First-principles data

crystal  symmetry  theory  result
R-Nb2O5  C2/m, No. 12  AM05  unit cell volume (Z = 2) 195.7 Å³
CdHg2S3  I-4m2, No. 119  LDA  conventional cell volume (Z = 2) 292.5 Å³; volume per atom 24.38 Å³
BaGa2Te4  I422, No. 97  HSE06  volume of the unit cell 499.1 Å³; number of formula units Z 2
D022 MoAl3  -  MACE-MPA-0 (machine-learned potential)  unit cell volume 116.4 Å³; number of atoms in the cell 8; volume per atom 14.55 Å³
CrRuRh2  I4/mmm  r2SCAN  unit cell volume (8 atoms) 108.6 Å³; volume per atom 13.58 Å³
Heusler Pd2ZrSn  -  r2SCAN  unit-cell volume (Z = 4) 286.6 Å³
KRhTe2  R-3m, No. 166  PBEsol  conventional cell volume (hexagonal axes) 328.7 Å³; number of atoms in the cell 12
antiperovskite Ca3NBi  Pm-3m, No. 221  PBE+D3  cell volume 114.6 Å³; number of formula units Z 1
Cs2P2Se6  Immm  r2SCAN+rVV10  volume of the conventional unit cell 644.2 Å³; number of formula units Z 2; volume per atom 32.21 Å³
CoCr2O4 spinel  -  BEEF-vdW  unit-cell volume (Z = 8) 596.4 Å³
K4Br2IClF4  Amm2  SevenNet-l3i5 (machine-learned potential)  volume of the unit cell 624.8 Å³; number of atoms in the cell 24
BeB2S4  I-42m, No. 121  HSEsol  unit-cell volume (14 atoms) 189.8 Å³; volume per atom 13.56 Å³